Simulation summary

InLiSe2 (R-3m)
functional: HSE06, on the structure from r²SCAN+rVV10, of the electrons alone, at long wavelengths
birefringence in HSE06: 0.241
refractive index in HSE06: 2.700
measured: InLiSe2 (Pna21): refractive index 2.4758 (single crystal, at 600 nm, greatest principal value, as-grown crystal, n_Z)

AuC2N2Na (R-3m)
functional: HSE06, on the structure from r²SCAN, of the electrons alone, at long wavelengths
birefringence in HSE06: 0.060
refractive index in HSE06: 1.794